Simulation summary

With r²SCAN+U+rVV10, we obtain for Pb5Mn3Cl16 [Cm] an asymptotic Curie temperature of 1.8 K.

Calculations on monoclinic cesium copper tin fluoride Cs$_{2}$Cu$_{3}$SnF$_{12}$ [P2$_{1}$/c] with r2SCAN yield a VB1–VB2 splitting in the spin channel of the VBM of 0.04 eV.

With PET-MAD-S 1.6 (machine-learned potential), we obtain for triclinic Mg2 S1 Se4 Te1 Zn4 [P1] a bulk modulus B of 55 GPa.

Calculations on a neutral F vacancy in a sheet of ZrP2O6F2 (33-atom cell) with TASK (remark: doubtful) yield a valence band maximum below the vacuum level of 6.64 eV.